Ti2GeN (P63/mmc) by r2SCAN meta-GGA => total spin moment 0.00 μB per formula unit